trigonal Cu3O (space group P-31m)
functional: SCAN
cell volume: 85.04 Å³
number of atoms in the cell: 8

cubic dicopper sulfide (space group Pn-3m)
functional: PBE+U
cell volume: 122.5 Å³
number of formula units Z: 2

orthorhombic Bi2SeSCl2 (space group Pmc2_1)
functional: r2SCAN+D4
cell volume: 329.7 Å³
number of atoms in the cell: 12
volume per atom: 27.48 Å³

tetragonal Ga6AgLa (space group P4/mmm)
functional: HSE03
cell volume (8 atoms): 160.5 Å³

rhombohedral Ga2Ag3 (space group R-3)
functional: r²SCAN
cell volume (hexagonal axes, 45 atoms): 794.9 Å³

rhombohedral BiYSc6O12 (space group R-3)
functional: MACE-MPA-0 (machine-learned potential)
cell volume (hexagonal axes): 800.7 Å³
number of formula units Z: 3
volume per atom: 13.35 Å³

rhombohedral ScHoS3 (space group R32)
functional: r²SCAN
cell volume (hexagonal axes): 690.9 Å³
number of atoms in the cell: 30

rhombohedral Al5N2AsSb2 (space group R3m)
functional: GGA-PBEsol
cell volume (hexagonal axes): 536.0 Å³
number of formula units Z: 3

hexagonal ordered Hf0.5Zr0.5N (space group P6_3/mmc)
functional: GGA-PBEsol
cell volume (8 atoms): 92.98 Å³

tetragonal Zr5Si3 (space group I4/mcm)
functional: r²SCAN
cell volume (32 atoms): 607.7 Å³
volume per atom: 18.99 Å³

orthorhombic MgCaSrAs2 (space group Cmc2_1)
functional: r2SCAN+rVV10
cell volume: 525.6 Å³
number of formula units Z: 4

Ca4In2Al (space group R-3m)
functional: r²SCAN
cell volume (hexagonal axes): 650.2 Å³
number of atoms in the cell: 21
volume per atom: 30.96 Å³